## IrNiHf2 [P2_1/m]
r²SCAN results
plasma frequency ωp: 3.76 eV
square root of the mean-square Fermi velocity: 3.89 ×10⁵ m/s
ρλ: 14.4 ×10⁻¹⁶ Ω m²
lowest plasma frequency ωp: 3.21 eV
largest principal value of ωp: 4.13 eV
resistivity × MFP along the best axis: 12.0 ×10⁻¹⁶ Ω m²